First-principles data

Ca6N3IF2 (space group P-3m1) | r2SCAN | nearest neighbours (Ca–N): 2.43 Å | nearest neighbours (Ca–F): 2.62 Å | nearest neighbours (Ca–I): 3.25 Å
monoclinic Ba2Pd2Ga (space group C2/c) | r2SCAN | nearest neighbours (Pd–Ga): 2.62 Å | nearest neighbours (Ba–Pd): 3.23 Å
rhombohedral K4PaPu3Te8 (space group R-3m) | r2SCAN+rVV10 | nearest neighbours (Pa–Te): 3.11 Å | nearest neighbours (Pu–Te): 3.17 Å | nearest neighbours (K–Te): 3.48 Å
tetragonal YCuGa5 (space group P4/mmm) | r2SCAN | nearest neighbours (Cu–Ga): 2.53 Å | nearest neighbours (Ga–Ga): 2.64 Å | nearest neighbours (Y–Ga): 2.98 Å